DFT results

- chalcopyrite CuBSe2 (space group I-42d): r²SCAN G 54.3 GPa, Young's modulus of elasticity 137 GPa, Poisson ratio 0.27, crystal density 5.71 g/cm3, bulk modulus B 97.7 GPa, universal anisotropy index A^U 0.56
- CaScSe2, (100) slab, about 8 Å thick ({110} on the underlying cubic axes), with Mg for the outermost Ca: r²SCAN work function 3.44 eV
- Ag2FeSnS4(001) surface (space group I-42m), terminated by a half layer of Ag over 2 S, pattern: 1 of 2 that end so: r²SCAN surface energy per unit area 0.38 J/m²
- Ba2In3Ge2 (space group C2/m): r²SCAN volume 29.6 Å^3/atom
- orthorhombic dysprosium chloride (001)/orthorhombic osmium diantimonide (010) interface: r2SCAN+rVV10 with HSE06 band edges (remark: 4f levels left out) ΔEv (DyCl3 relative to OsSb2) -2.81 eV, ΔEc (DyCl3 relative to OsSb2) 1.09 eV
- YScO2(O2) (space group P-1): r²SCAN volume 11.7 Å^3/atom
- Tl2InGaTe4 (space group P42/mcm): perturbation theory (r2SCAN) electronic relative permittivity εel provided to AMSET 11.5
- YMg3Pt12 (space group P4/mmm): r²SCAN mean atoms-in-molecules (AIM) charge on Y 1.78 e, mean atoms-in-molecules (AIM) charge on Mg 1.66 e, mean atoms-in-molecules (AIM) charge on Pt -0.56 e
- aluminum selenide (space group Pna2_1), +0.8% uniaxial strain along [100]: evGW0@r2SCAN computed band gap 2.05 eV; vs experimental value: unstrained Al2Se3 (defect wurtzite, P63mc): band gap = 3.1 eV (300 K)
- antiperovskite Ca3BiN: r²SCAN ratio of bulk modulus to shear modulus 1.15, longitudinal sound velocity 5.13 km s⁻¹, S-wave velocity VS 3.26 km s⁻¹, Debye-averaged speed of sound 3.58 km s⁻¹, ΘD 373 K, minimum lattice contribution to the thermal conductivity 0.79 W/(m K)
- MgPd4Sb (space group C2/m): r²SCAN volume-normalized absorption cross section of a small nanosphere in water (400–700 nm) 23 μm²/μm³, volume-normalized absorption cross section of a small nanosphere in water (700–1350 nm) 5.3 μm²/μm³
- FrZnI3(110) surface (space group Cmc2_1), 14.5 Å film: GGA-PBEsol computed band gap 3.17 eV
- BaAg2SiSe4 (space group I222): r2SCAN+rVV10 mean on-site force constant Φii of Ag 50 N/m, mean on-site force constant Φii of Ba 59 N/m, mean on-site force constant Φii of Si 242 N/m, mean on-site force constant Φii of Se 119 N/m
- BaYAuTe3 (space group Cmcm): r2SCAN+rVV10 convex hull distance ΔE_hull 0.0 meV atom⁻¹, E_coh 4.44 eV per atom, crystal density 7.06 g/cm3, ΔHf (incl. SOC) -1.443 eV per atom
- Sr3Zr2O7 (space group I4/mmm), electrons: r2SCAN + SOC max. power factor/τ (T = 300 K) 5.7 ×10¹⁰ W/(m K² s), max. power factor/τ (T = 600 K) 15 ×10¹⁰ W/(m K² s), max. power factor/τ (T = 900 K) 27 ×10¹⁰ W/(m K² s)
- SrAgAs (space group P6_3/mmc), hole carriers: HSE06 + SOC absolute Seebeck coefficient S(T = 900 K) at doping level N = 1e+18 cm⁻³ 83 μV/K, absolute Seebeck coefficient S(T = 900 K) at doping level N = 1e+19 cm⁻³ 288 μV/K, absolute Seebeck coefficient S(T = 900 K) at doping level N = 1e+20 cm⁻³ 146 μV/K